DFT results

crystal	space group	case	functional	result
ordered AlAs<sub>0.5</sub>Sb<sub>0.5</sub>	I-42d, no. 122	-	GAM	elastic modulus C<sub>13</sub> 35.23 GPa; elastic modulus C<sub>33</sub> 84.78 GPa; elastic modulus C<sub>44</sub> 43.63 GPa; Poisson's ratio ν<sub>H</sub> in the Hill approximation 0.225; empirically estimated Vickers hardness 5.274 GPa
zirconium titanium niobium nitride (Zr<sub>3</sub>Ti<sub>2</sub>NbN<sub>6</sub>)	P3m1, no. 156	-	PBEsol+DMFT	maximum dynamically screened moment of a d shell in the paramagnetic state 0.099 μ_B; largest equal-time local magnetic moment of any d shell 1.604 μ_B
scandium aluminum oxide (Sc<sub>9</sub>Al<sub>3</sub>O<sub>2</sub>)	P-3m1, no. 164	-	r²SCAN	ρ 3.36 g cm⁻³; decomposition energy (negative if stable) 18 meV atom⁻¹; cohesive energy 4.95 eV per atom; density of states at the Fermi level 0.62 per eV per atom
Nb-Al-Sn compound Nb<sub>6</sub>AlSn	Pm-3, no. 200	-	r²SCAN	g(E<sub>F</sub>) 1.29 per eV per atom
Co1 Ga2 Mn1 Pt2 Ti2	P-4m2, no. 115	-	r²SCAN	electric field gradient (EFG) V<sub>zz</sub> at gallium nuclei -1.16 ×10²¹ V/m²; Ga quadrupolar coupling constant C<sub>Q</sub> (absolute value) 4.78 MHz; highest-frequency Ga NQR line 2.39 MHz
Re6P13	R-3	-	r²SCAN	ΔE<sub>f</sub> -0.4 eV per atom
Li3Mn2HfSe6	C2/m	-	r²SCAN	density of states at the Fermi level with spin-orbit coupling 0.33 per eV per atom
sodium thorium neptunium nitride (Na<sub>2</sub>ThNpN<sub>4</sub>)	P2/m, no. 10	-	r²SCAN	nearest-neighbour Np–N distance 2.08 Å; nearest-neighbour Th–N distance 2.42 Å; nearest-neighbour Na–N distance 2.62 Å
iron nickel gold nitride (Fe<sub>2</sub>NiAuN)	P4/mmm, no. 123	-	r²SCAN	bulk modulus B 190 GPa
LiAlGe	F-43m	Li on Al's site, in the growth that favours it most	r2SCAN with HSE06 band edges	formation energy with the Fermi level at midgap 0.58 eV
copper platinum chloride (CuPtCl<sub>6</sub>)	C2/m, no. 12	-	r2SCAN+rVV10	CB effective mass m<sub>n</sub>* within the layers 17 m_0; m<sub>e</sub>* (DOS) 14 m_0; effective DOS N<sub>c</sub> (T = 300 K) 1.4e+21 cm⁻³; separation between the lowest conduction band and the next one of the same spin 0.66 eV; hole mass 1.5 m_0; in-plane effective mass of holes 1.0 m_0
barium tantalum phosphide (Ba<sub>3</sub>TaP<sub>4</sub>)	Pnma, no. 62	-	r2SCAN+rVV10	electron occupation of the 5p subshell per barium atom 6.0; occupied Ba 5p band centre relative to E<sub>F</sub> -13.63 eV; electron occupation of the 5d subshell per tantalum atom 4.0; occupied Ta 5d band centre relative to E<sub>F</sub> -2.88 eV; electron occupation of the 3p subshell per phosphorus atom 4.3; occupied P 3p band centre relative to E<sub>F</sub> -2.51 eV
hafnium vanadium nitride (HfVN<sub>2</sub>)	P-6, no. 174	-	PET-MAD-S 1.6 (machine-learned potential)	min. optical phonon freq. at Γ (imag. as negative) 133.0 cm⁻¹
Sr4ZnFe3O12	Im-3m	-	r2SCAN+U	bulk modulus B 145 GPa
indium chromium oxide (In<sub>3</sub>CrO<sub>6</sub>)	R-3, no. 148	-	r2SCAN+U	ΔE<sub>f</sub> -2.0 eV per atom
cesium manganese gallium hydride (Cs<sub>2</sub>MnGaH<sub>6</sub>)	P-3m1, no. 164	-	HSE	theoretical lowest direct bandgap 3.05 eV; theoretical SOC-corrected band gap 3.00 eV
B2 F8 Li1 Tl1	R-3, no. 148	-	r2SCAN+SOC	VB spin splitting 0.00 meV; k-linear spin-splitting coefficient of the valence band 0.00 eV Å; spin splitting of the conduction band 0.00 meV; coefficient α of the linear-in-k spin splitting in the conduction band 0.00 eV Å
ordered LiTa<sub>0.125</sub>Nb<sub>0.875</sub>O<sub>3</sub>	R3, no. 146	tungsten at the tantalum position (W<sub>Ta</sub>)	DD-RSH-CAM	PL band width W(300 K) for hole capture by the 0 state 0.79 eV
Mg6 Se1 Te5	R3, no. 146	-	GGA-PBEsol	min. optical phonon freq. at Γ (imag. as negative) 38.38 cm⁻¹; ε<sub>∞</sub> (isotropic average) 5.514; directionally averaged long-wavelength refractive index 2.348; birefringence n<sub>∥</sub> − n<sub>⊥</sub> relative to the optic axis 0.029
N1 O2 Sc1 Zr1	Imma, no. 74	-	HSE	ΔE<sub>f</sub> -2.7 eV per atom
sodium thallium cobalt oxide (Na<sub>3</sub>Tl<sub>3</sub>CoO<sub>8</sub>)	R-3m, no. 166	-	r²SCAN	valence-band effective DOS at 300 K 2.8e+20 cm⁻³; valence-band separation E<sub>v1</sub> − E<sub>v2</sub> within the VBM spin channel 0.00 eV; energy separation between the spin-up and spin-down valence-band maxima 0.24 eV
C<sub>13</sub>H<sub>18</sub>N<sub>2</sub>O<sub>4</sub>S	P-1, no. 2	-	r2SCAN+rVV10	m<sub>e</sub>* (DOS) 11 m_0; effective DOS N<sub>c</sub> (T = 300 K) 9.3e+20 cm⁻³; energy offset of the second conduction band from the first 0.00 eV; hole mass 20 m_0; m<sub>dh</sub>* 14 m_0; valence-band effective DOS at 300 K 1.3e+21 cm⁻³
lithium thallium lead oxide (LiTlPbO<sub>4</sub>)	Imma, no. 74	-	r2SCAN shifted to the HSE06 gap	theoretical absorption onset relative to the band gap 1.03 eV; lowest photon energy with direct absorption coefficient α<sub>dir</sub> ≥ 10 μm⁻¹ 3.38 eV; α<sub>dir</sub>(589 nm) 0.028 per μm; η<sub>max</sub> of an ideal 0.5 μm thick solar cell (direct transitions only) 6.4 %
Ba-Au-Pb compound BaAuPb<sub>3</sub>	I4mm, no. 107	-	GGA-PBEsol	ΔE<sub>f</sub> -0.4 eV per atom